Simulation summary

Fr2BaNb2O7 (C2/m) / r2SCAN meta-GGA / splitting of the top two valence bands 0.00 eV